orthorhombic MoCaO$_3$ by r2SCAN+U -> unit cell volume 239.8 Å³, number of formula units Z 4, volume per atom 11.99 Å³
Ba$_2$XeO$_6$ (P-3m1) by PBE -> volume of the unit cell 140.1 Å³, number of formula units Z 1
PtSrBaO$_3$ (C2/m) by r²SCAN -> volume of the conventional unit cell (Z = 4) 394.7 Å³
Ag2SiSe2S (Cmc21) by r2SCAN+rVV10 -> cell volume V (24 atoms) 548.4 Å³
NbZrO$_4$ (P4/mmm) by PBEsol -> conventional cell volume 62.71 Å³, number of formula units Z 1
BiSb$_3$Se$_4$Te$_2$ (Pm) by PET-MAD-S 1.6+D3(BJ) (machine-learned potential) -> cell volume (10 atoms) 292.9 Å³
Ni$_2$MoSi$_3$ (R3m) by MACE-MPA-0 (machine-learned potential) -> cell volume V (hexagonal axes, Z = 3) 249.9 Å³
GaBaF$_5$ (P2$_1$2$_1$2$_1$) by r²SCAN -> unit cell volume (28 atoms) 390.0 Å³
MnBa$_2$O$_4$ (Pnma) by r²SCAN -> cell volume (28 atoms) 464.2 Å³
CrK$_3$O$_4$ (Fmm2) by r2SCAN+U -> unit cell volume (32 atoms) 551.7 Å³
ZnRe (P-6m2) by r²SCAN -> cell volume (10 atoms) 143.9 Å³
Ga$_{16}$PtNi$_7$S$_{32}$ (C2/m) by r2SCAN+rVV10 -> volume of the conventional unit cell (112 atoms) 2186 Å³